{"formula": "ordered Mg0.5Cd0.5Se", "sg": "Pna21", "case": "temperature: 900, bands: hse06, carriers: electrons, doping: 19", "xc": "strained cells' levels (r2SCAN, without spin-orbit coupling)", "deformation potential Ξ of the conduction band [eV]": 3.4}
{"formula": "ZnAlAsS", "sg": "R3m", "xc": "strained cells' levels (r2SCAN, without spin-orbit coupling)", "deformation potential Ξ of the conduction band [eV]": 4.0}
{"formula": "HgZnGeTe4", "sg": "I-4", "case": "temperature: 600, bands: hse06, carriers: electrons, doping: 19", "xc": "strained cells' levels (r2SCAN, without spin-orbit coupling)", "deformation potential Ξ of the conduction band [eV]": 3.1}
{"formula": "chalcopyrite-type NaPN2", "xc": "strained cells' levels (r2SCAN, without spin-orbit coupling)", "deformation potential Ξ of the conduction band [eV]": 1.0}